Calculated properties

Compound & Symmetry & Functional & Volume of the conventional unit cell (2 atoms) [Å³] \\
\hline
tantalum metal & Im$\bar{3}$m & PBE & 36.52 \\